Computed values

1. La2CoZnN in P4/mmm: r2SCAN+SOC Co orbital moment for magnetization along the c axis 0.079 Bohr magnetons, N orbital moment for magnetization along the c axis -0.002 Bohr magnetons, orbital moment μL of Co for spins parallel to the a axis 0.062 Bohr magnetons, orbital moment μL of N for spins parallel to the a axis 0.002 Bohr magnetons
2. ScCo4Ag in F-43m, no. 216: r2SCAN+SOC orbital moment μL of Sc for spins parallel to the a axis -0.013 Bohr magnetons, orbital moment μL of Co for spins parallel to the a axis 0.083 Bohr magnetons
3. Ba2NiCuSb2 in P-6m2, no. 187: r2SCAN+SOC Ni orbital moment for magnetization along the c axis 0.028 Bohr magnetons, orbital moment μL of Ni for spins parallel to the a axis 0.027 Bohr magnetons
4. HfCrGa5 in P4/mmm: r2SCAN+SOC Cr orbital moment for magnetization along the c axis -0.029 Bohr magnetons
5. TiFeCo2 in P4/mmm, no. 123: r2SCAN+SOC Co orbital moment for magnetization along the c axis 0.050 Bohr magnetons, orbital moment μL of Co for spins parallel to the a axis 0.051 Bohr magnetons
6. Nb2MnGa3 in R-3m, no. 166: r2SCAN+SOC orbital moment μL of Nb for spins parallel to the a axis -0.002 Bohr magnetons, Nb orbital moment for magnetization along [0.50 1 0.01] -0.004 Bohr magnetons
7. Sr2CoAsN in P4/mmm: r2SCAN+SOC Co orbital moment for magnetization along the c axis 0.064 Bohr magnetons, As orbital moment for magnetization along the c axis 0.003 Bohr magnetons, orbital moment μL of Co for spins parallel to the a axis 0.067 Bohr magnetons
8. CoNi8Cu2 in C2/m, no. 12: r2SCAN+SOC μ_orb of Co (spins ∥ b) 0.075 Bohr magnetons